DFT results

[PBEsol+U] plutonium dioxide (PuO2) (space group No. 141) (remark: another spin order may be lower): magnetic moment = 4.00 μB per formula unit
[DFT-PBEsol] Ca3BN4 (space group P4/mmm): total spin moment per formula unit = 0.00 μB
[DFT-r2SCAN] NaTh2S3 (space group P-3m1): magnetic moment = 0.00 μB per formula unit
[r2SCAN+U] LiMo2O4 (space group No. 74): magnetic moment = 0.00 μB/formula unit